Calculated properties

Q: What does r2SCAN+U give for Br6 K1 Pu1 Zn1 [P-31c]?
A: The Zn–Br nearest-neighbor distance is 2.64 angstrom, the Pu–Br nearest-neighbor distance is 2.89 angstrom and the K–Br nearest-neighbor distance is 3.29 angstrom.

Task: estimate the r2SCAN result for Cu1 Ir5 Ti6 [Immm].
Answer: Ti–Ir nearest-neighbor distance 2.65 angstrom and Ti–Cu nearest-neighbor distance 2.67 angstrom

Task: estimate the r2SCAN+U result for Mn3O2F4 [P21/c].
Answer: Mn–O nearest-neighbor distance 1.89 angstrom and Mn–F nearest-neighbor distance 1.99 angstrom

Task: estimate the r2SCAN result for Ge1 Y2 [Cmcm].
Answer: Y–Ge nearest-neighbor distance 2.94 angstrom

Task: estimate the r2SCAN+rVV10 result for Ta2PtTe7 [C2/m].
Answer: Ta–Te nearest-neighbor distance 2.68 angstrom and Pt–Te nearest-neighbor distance 2.69 angstrom

Task: estimate the r2SCAN result for Ag1 Ca2 In1 [Pmma].
Answer: Ca–Ag nearest-neighbor distance 3.18 angstrom and Ca–In nearest-neighbor distance 3.27 angstrom

Task: estimate the r2SCAN result for Bi2 Mo1 Ti5 [I4/mmm].
Answer: closest Ti–Ti contact distance 2.78 angstrom, Ti–Mo nearest-neighbor distance 2.84 angstrom and Ti–Bi nearest-neighbor distance 2.95 angstrom

Q: What does r2SCAN give for Al4 Co5 Si1 [P4/mmm]?
A: The Co–Si nearest-neighbor distance is 2.37 angstrom and the Co–Al nearest-neighbor distance is 2.44 angstrom.